DFT results

Formula & Space group & Theory & Result \\
\hline
Hf$_{3}$ZrC$_{3}$As & Pmmm, #47 & PBE & unit-cell volume 116.0 Å³; number of atoms in the cell 8 \\
SiO$_{2}$ & P2$_{1}$, #4 & BKS (force field) & conventional cell volume (Z = 4) 177.7 Å³ \\
OsRhIr$_{6}$ & Fm-3m, #225 & r²SCAN & conventional cell volume (Z = 4) 451.5 Å³; volume per atom 14.11 Å³ \\
Mg$_{2}$Cu & Fddd, #70 & r²SCAN0 & conventional cell volume 859.7 Å³; number of formula units Z 16; volume per atom 17.91 Å³ \\
GdPd$_{2}$Ge$_{2}$ & I4/mmm, #139 & r²SCAN & cell volume (Z = 2) 183.8 Å³ \\
InPbS$_{2}$ & P4/mmm, #123 & AM05 & volume of the unit cell 96.66 Å³; number of atoms in the cell 4; volume per atom 24.16 Å³ \\
SnPTe$_{3}$ & P2$_{1}$/m, #11 & PBEsol & unit cell volume (10 atoms) 288.6 Å³ \\
LiV$_{3}$Co$_{4}$Sb$_{4}$ & I-42m, #121 & r²SCAN & volume of the conventional unit cell 381.4 Å³; number of atoms in the cell 24 \\
Ag$_{3}$Au$_{5}$Al$_{6}$ & Amm2, #38 & EAM (force field) & volume of the unit cell 486.9 Å³; number of formula units Z 2 \\
Sc3Y2N5 & I4/mmm & LDA & cell volume V (20 atoms) 245.5 Å³ \\
Ag$_{3}$Ga & Pm-3m, #221 & PET-OMAD-S (machine-learned potential) & unit-cell volume (Z = 1) 65.35 Å³; volume per atom 16.34 Å³ \\
MgSiO$_{3}$ & R32, #155 & rigid-ion Morse (force field) & unit-cell volume (hexagonal axes) 273.1 Å³; number of formula units Z 6 \\